DFT results

Compound  Symmetry  Theory  Remark  Result
AuTe2F  Cm, #8  r2SCAN+rVV10  -  unit cell volume 195.6 Å³; number of formula units Z 2
triclinic C$_8$H$_{18}$I$_4$Si$_2$  No. 2  r2SCAN+rVV10  -  unit cell volume (32 atoms) 433.3 Å³; volume per atom 13.54 Å³
tetragonal Ti$_6$Mo$_3$WRh$_2$  No. 107  PET-OMat-S (machine-learned potential)  -  cell volume (24 atoms) 373.0 Å³
tetragonal Al$_2$TeSe$_4$  No. 87  r2SCAN+rVV10  -  volume of the unit cell (14 atoms) 361.9 Å³
wurtzite BN  -  PET-OMAD-S (machine-learned potential)  -  unit-cell volume (4 atoms) 23.50 Å³
tetragonal Ba$_3$ZrSn$_2$O$_9$  No. 123  MACE-MPA-0 (machine-learned potential)  -  cell volume 223.9 Å³; number of atoms in the cell 15
CsHg3Cl5  Cmcm  r2SCAN+rVV10  -  volume of the unit cell (Z = 4) 1049 Å³
orthorhombic KO$_3$Cl  No. 62  SevenNet-0 (machine-learned potential)  -  cell volume V (20 atoms) 370.8 Å³
WAl3  I4/mmm  PET-MAD-S 1.6 (machine-learned potential)  -  unit cell volume 118.8 Å³; number of atoms in the cell 8; volume per atom 14.85 Å³
tetragonal TiNbCo$_6$  No. 123  SevenNet-l3i5 (machine-learned potential)  -  cell volume V (Z = 1) 95.53 Å³
W4AgRhAl6  P-3m1, #164  PET-OMat-S (machine-learned potential)  -  unit cell volume (12 atoms) 179.8 Å³
orthorhombic WRuRhPt  No. 47  LDA  -  cell volume 55.75 Å³; number of atoms in the cell 4
orthorhombic In$_4$AsSb$_3$  No. 38  PET-OMAD-S (machine-learned potential)  -  unit cell volume (16 atoms) 526.7 Å³
SrCd2Sb2  P-3m1  optB88-vdW  -  conventional cell volume (Z = 1) 159.0 Å³; volume per atom 31.79 Å³
triclinic ZrV$_2$S$_5$  No. 2  r2SCAN+rVV10  -  conventional cell volume 915.8 Å³; number of atoms in the cell 48
tetragonal NiNbAl$_2$  No. 123  PBEsol  -  unit cell volume 56.85 Å³; number of formula units Z 1; volume per atom 14.21 Å³
trigonal MgB$_2$C$_2$  No. 162  PBEsol  -  conventional cell volume 141.0 Å³; number of formula units Z 3
NbS2  P63/mmc  GFN1-xTB (tight binding)  doubtful: it relaxed to a cell whose proportions differ from the given one's by over 8%  unit-cell volume 185.1 Å³; number of atoms in the cell 12
K2Li2HfSe4  C2/m  HSE06  -  unit cell volume (Z = 2) 438.4 Å³
cubic TiTaNbRh  No. 216  r2SCAN  -  volume of the conventional unit cell (Z = 4) 257.9 Å³
RbAg3Se2  C2/m  HSE06  -  volume of the unit cell (Z = 4) 618.0 Å³
rhombohedral Pb$_4$ZnS$_4$Se  No. 160  HSE06  -  cell volume (hexagonal axes, 30 atoms) 762.9 Å³
orthorhombic PdAl$_6$  No. 63  r2SCAN  -  cell volume 448.6 Å³; number of atoms in the cell 28
cubic NbInF$_3$  No. 221  MACE-MPA-0 (machine-learned potential)  -  unit cell volume (5 atoms) 80.64 Å³; volume per atom 16.13 Å³